Q: What does DFT-PBEsol give for HfTiSi (Fmmm)?
A: The unit cell volume is 400.6 Å³, the number of formula units Z is 8 and the volume per atom is 16.69 Å³.

Task: estimate the DFT-HSE06 result for SrMg2Ag3 (P6/mmm).
Answer: unit cell volume (6 atoms) 140.6 Å³

Task: estimate the rVV10 result for Ti2S3Te (P3m1).
Answer: unit cell volume (6 atoms) 129.7 Å³ and volume per atom 21.62 Å³

Q: What does DFT-PBEsol give for Ca2Nb2O7 (calcium pyroniobate) (C2/m)?
A: The unit cell volume (22 atoms) is 348.6 Å³.